Calculated properties

CrAlSbO6 [No. 102]
functional: r2SCAN+U
bulk over shear modulus: 2.12
longitudinal sound speed: 8.34 km/s
transverse sound speed: 4.49 km/s
mean sound speed: 5.01 km/s
Debye temperature: 694 K
minimum lattice thermal conductivity: 2.1 W/(m K)

Ru2Ca2O7 [No. 46]
functional: r2SCAN and HSE06
static dielectric constant: 37

MoNbMnO6 [No. 102]
functional: HSE
sizes of the largest moments within atomic spheres (Mn): 4.09 μB
sizes of the largest moments within atomic spheres (Mo): 0.55 μB

Mn3MgCuO8 [No. 12]
functional: r2SCAN+U shifted to the HSE06 gap
refractive index at long wavelengths: 2.18
electronic permittivity: 4.77
refractive index at 589 nm: 2.28
birefringence at long wavelengths: 0.321
birefringence at 589 nm: 0.390
onset of direct absorption at 1 per μm: 3.05 eV

Mg2Al2S2Se3 [P-3m1]
functional: rVV10
elastic constant C13: 16.12 GPa
elastic constant C33: 60.70 GPa
elastic constant C44: 12.77 GPa
Poisson's ratio (Hill average): 0.274

BeLi4Cl6 [No. 9]
functional: r²SCAN
mean Bader basin volume (Li): 3.8 Å³
mean Bader basin volume (Be): 1.8 Å³
mean Bader basin volume (Cl): 34.3 Å³

RhCrZnO4 [No. 74]
functional: r2SCAN+U
vibrational free energy (50 K): 73 meV/atom
vibrational free energy (100 K): 72 meV/atom
vibrational free energy (200 K): 66 meV/atom
vibrational free energy (298 K): 53 meV/atom
vibrational free energy (600 K): -22 meV/atom
vibrational free energy (1000 K): -177 meV/atom

ordered Hf0.5Zr0.5Co [No. 123]
functional: r²SCAN
volume: 16 Å³ per atom

Kurrol's salt (NaPO3) [No. 14]
functional: HSE
calculated band gap: 7.1 eV

V5NaBr12 [No. 1]
functional: r2SCAN+U+rVV10
calculated band gap: 0.2 eV

SnCrRh2 [No. 139]
functional: GGA-PBEsol
resistivity at 300 K (a): 76 μΩ cm
resistivity at 300 K (c): 35 μΩ cm

BiCaSr2O6 [No. 14]
functional: r²SCAN
field gradient Vzz (Sr): -4.10 ×10²¹ V/m²
field gradient's asymmetry (Sr): 0.47
quadrupole coupling size (Sr): 30.3 MHz
highest NQR line (Sr): 4.95 MHz
field gradient Vzz (Ca): -1.14 ×10²¹ V/m²
field gradient's asymmetry (Ca): 0.53

Cr2Zr2Si2C [No. 12]
functional: r²SCAN
remark: The state that began with all its spins parallel has moments of quite other sizes, and lies 70 meV per spin above this order in r2SCAN, which is far less than in the model. So its spins don't follow the model, and none of these values can be relied on
mean spins with what they induce (Cr): 1.36 μB

PdHgCsF5 [No. 74]
functional: r2SCAN shifted to the HSE06 gap
refractive index at 589 nm (along a): 1.67
refractive index at 589 nm (along b): 1.74
refractive index at 589 nm (along c): 1.72

PtIr4 [No. 87]
functional: r²SCAN
states at Fermi level with spin-orbit coupling: 0.98 per eV per atom
cohesive energy with spin-orbit coupling: 6.09 eV/atom

AgCeGe [No. 186]
functional: r²SCAN
mean Bader charge (Ce): 1.51 e
mean Bader charge (Ag): -0.56 e
mean Bader charge (Ge): -0.95 e